{"compound": "BiGaSe3", "space_group": "Cm", "method": "r2SCAN+rVV10", "theoretical band-gap energy [eV]": 1.65}
{"compound": "KLaPt2S6", "space_group": "C2/m, #12", "method": "DFT-r2SCAN", "theoretical band-gap energy [eV]": 1.43}